First-principles data

Within r2SCAN+rVV10, AgBSe2 (P-1) is found to have an elastic stiffness C44 of 10.0 GPa, an elastic stiffness C55 of 10.7 GPa, an elastic stiffness C66 of 13.6 GPa, an elastic stiffness C14 of -2.6 GPa, an elastic stiffness C15 of -0.3 GPa and an elastic stiffness C16 of 0.8 GPa.
Within MACE-MPA-0 (machine-learned potential), Li2CsAsI6 (R-3) is found to have a bulk modulus B_0 of 8 GPa.